Calculated properties

tetragonal Sc3Si (P4_2/n), (110) surface, top layer Sc, then Sc and Si by r²SCAN → surface energy 1.34 J/m²
amorphous Al74Si21Sc5 oxynitride with 14% N by r²SCAN (remark: a learned potential made the glass) → static dielectric constant 8.693